{"compound": "W2(HPO4)3(PO4)", "space_group": "P1", "method": "r2SCAN+U", "effective valence band density of states (300 K) [cm⁻³]": 5.1e+20, "energy offset ΔE to the next same-spin valence band [eV]": 0.09, "energy offset to the valence-band maximum of the other spin channel [eV]": 1.87}
{"compound": "WMo2Se4Te2", "space_group": "P3m1", "system": "+1.2% uniaxial strain along [11-20]", "method": "HSE06+D3", "avg. transverse strain ε_T [%]": -0.216}
{"compound": "Ir2AuGa2", "space_group": "P4/mbm", "method": "r2SCAN", "bare Drude plasma energy [eV]": 4.89, "minimum Drude plasma frequency over polarization directions [eV]": 4.66, "energy of the lowest-lying plasmon [eV]": 16.77, "LSPR quality factor −ε′/ε″ (λ = 633 nm)": 0.24, "solar energy absorption of an opaque layer [%]": 41, "luminous transmittance of a 10 nm thick film [%]": 29}
{"compound": "I4/mmm In(001) on Cc Cu2GeS3(010)", "method": "r2SCAN+rVV10", "shortest interatomic distance across the interface [Å]": 2.63, "dipole potential step across the interface [eV]": -1.06}
{"compound": "ZrPt2Se5Te", "space_group": "Cm", "system": "ultrathin sheet, 1 layer", "method": "HSE06+D3", "cleavage energy E_cl [J m-2]": 0.27}
{"compound": "Ag2SiAs2", "space_group": "I-42d", "method": "MACE-MPA-0 (machine-learned potential)", "formation energy [eV per atom]": 0.01}
{"compound": "CsAlSiO4", "space_group": "Pna21", "method": "r2SCAN", "ω_LO,max [cm⁻¹]": 1163}
{"compound": "C2H4P4", "space_group": "Cc", "system": "at 1.5 GPa", "method": "MGGAC", "directional harmonic mean hole mass ⟨1/m_h*⟩⁻¹ [m0]": 1.283}
{"compound": "tetragonal ZrS(001)/orthorhombic ScSi(001)", "method": "r2SCAN+rVV10", "ideal work of separation (W_sep) [J m-2]": 0.948, "shortest interatomic distance across the interface [Å]": 2.35, "junction contact potential [eV]": -0.390}
{"compound": "PtF5", "space_group": "C2/c", "method": "r2SCAN+rVV10 shifted to the HSE06 gap", "calculated absorption edge offset above E_g [eV]": 0.11, "direct optical absorption onset E_onset at 10 μm⁻¹ [eV]": 2.28, "α_direct at λ = 589 nm [per μm]": 0.94, "ideal solar cell efficiency η (thickness L = 0.5 μm, direct absorption) [%]": 19.6}
{"compound": "CaCrP2O7", "space_group": "P21/c", "method": "r2SCAN+U", "max. atomic-sphere spin moment m_s [μB]": 3.18, "energy by which the best altermagnetic configuration is favored over the best non-altermagnetic one [meV per magnetic atom]": -5.0}
{"compound": "SiSn", "space_group": "P-6m2", "system": "+0.8% biaxial strain in the (0001) plane", "method": "B3PW91", "calculated min. direct gap [eV]": 0.955, "strain energy per atom [meV atom⁻¹]": 1.508, "direction-averaged in-plane stress σ_ip (positive for tension) [GPa]": 1.215}
{"compound": "BeGeAs2", "space_group": "I-42d", "method": "r2SCAN", "static dielectric constant κ": 12.2}
{"compound": "LiRhZnGe", "space_group": "F-43m", "method": "r2SCAN+rVV10", "mass per unit volume [g/cm^3]": 7.76, "formation energy ΔE_cp relative to the most competing phases [meV atom⁻¹]": 45, "cohesive energy E_c [eV per atom]": 3.73, "density of states at the Fermi energy [per eV per atom]": 0.37}
{"compound": "C14H21NO3", "space_group": "P21", "method": "r2SCAN+rVV10", "mean Bader basin volume V_Bader of C [Å³]": 8.9, "mean Bader basin volume V_Bader of H [Å³]": 5.9, "mean Bader basin volume V_Bader of O [Å³]": 15.9, "mean Bader basin volume V_Bader of N [Å³]": 13.5}
{"compound": "cubic ZnSe(100)/tetragonal InGaP2(001) [zincblende (100)], lattice match 4", "method": "r2SCAN+rVV10", "shortest interatomic distance across the interface [Å]": 2.32}
{"compound": "TeAsCl", "space_group": "P63mc", "system": "+1.2% uniaxial strain along [1-100]", "method": "HSE06+D3", "V/N [A^3/atom]": 26.9}
{"compound": "TiRuRhAl", "space_group": "F-43m", "system": "holes", "method": "HSE06 + SOC", "highest power factor normalised by the relaxation time at 300 K with a Seebeck coefficient of magnitude no less than 100 microvolts per K [×10¹⁰ W/(m K² s)]": 8.9}
{"compound": "tetragonal La2CoO4", "space_group": "I4/mmm", "method": "r2SCAN", "AFM–PM transition temperature T_N [K]": 253, "mean-field ordering temperature [K]": 556, "θ_CW [K]": -483, "magnon band width [meV]": 105, "maximum magnon velocity v_max [km/s]": 45, "lowest spin-wave speed c_min [km/s]": 0.42, "experiment": "La2CoO4 (Cmce): Néel temperature = 274.7 K (single crystal, neutron diffraction)"}
{"compound": "K2NbBr2Cl4", "space_group": "C2/m", "method": "r2SCAN+rVV10", "hull distance [meV atom⁻¹]": 3, "cohesive energy E_c [eV per atom]": 3.68, "mass per unit volume [g/cm^3]": 3.11}
{"compound": "Pd15PtIn4", "space_group": "P4/mmm", "method": "r2SCAN", "absorption cross section per unit volume of a small sphere in water from 400 to 700 nm [μm²/μm³]": 17, "absorption cross section per unit volume of a small sphere in water from 700 to 1350 nm [μm²/μm³]": 4.3}
{"compound": "C17H16BrClN2Pt", "space_group": "P-1", "method": "r2SCAN+rVV10", "average Bader charge of N [e]": -1.31, "average Bader charge of H [e]": 0.08, "average Bader charge of Pt [e]": 0.49, "average Bader charge of C [e]": 0.10, "average Bader charge of Br [e]": -0.10, "average Bader charge of Cl [e]": -0.62}
{"compound": "Ti6C3ON2", "space_group": "C2/m", "method": "r2SCAN", "interband part of Im ε(ω) at a photon energy of 3 eV": 9.7, "interband part of Im ε(ω) at a photon energy of 5 eV": 9.2}
{"compound": "Ag2GaBTe2Se2", "space_group": "C2", "method": "PET-OMAD-S+D3(BJ) (machine-learned potential)", "formation energy [eV per atom]": -0.05}
{"compound": "CsGa7", "space_group": "R-3m", "method": "r2SCAN", "electronic density of states at the Fermi level N(E_F) [per eV per atom]": 0.20}
{"compound": "ZnRhF7", "space_group": "Imma", "method": "r2SCAN", "specific heat at constant volume at 298 K [J/g·K]": 0.608}
{"compound": "VCoSi", "space_group": "Pnma", "system": "(001) surface, ending in V over Si, from the bulk band edges", "method": "r2SCAN", "surface IP [eV]": 3.96}
{"compound": "TaWMo4", "space_group": "Cmmm", "system": "-3% biaxial strain in the (010) plane", "method": "PET-OMat-S (machine-learned potential)", "lowest zone-centre optic mode frequency (negative when imaginary) [cm⁻¹]": 136.7}
{"compound": "Al5C3N", "space_group": "P63mc", "system": "vacant carbon site, site 2b at 1/3 2/3 0.98", "method": "r2SCAN with HSE06 band edges", "remark": "further charges may be stable", "full width at half maximum of the emission band at 300 K for hole capture at charge +1 [eV]": 0.47}
{"compound": "α-quartz SiO2", "space_group": "P3221", "system": "complex formed by a magnesium-on-silicon substitution and a zirconium-on-silicon substitution", "method": "r2SCAN", "remark": "Mg_Si–Zr_Si(0) has rearranged away from the named sites; the host may rearrange around Mg_Si–Zr_Si(0)", "charge-state transition level (0/2-) referenced to the VBM [eV]": 2.70}
{"compound": "LaCuH4", "space_group": "P21/m", "method": "r2SCAN", "optical dielectric constant (real part, 633 nm)": 3.8, "ε_2 at 633 nm": 12}
{"compound": "Ra2Ca2Sb2O", "space_group": "I4/mmm", "method": "HSE06", "calculated minimum direct band gap [eV]": 1.00, "calculated electronic band gap E_g with SOC included [eV]": 0.71, "calculated min. direct gap (incl. SOC) [eV]": 0.71}